At the MACE-MPA-0 (machine-learned potential) level, Sn3Ge2Si in P3m1 shows a conventional cell volume (6 atoms) of 168.3 Å³.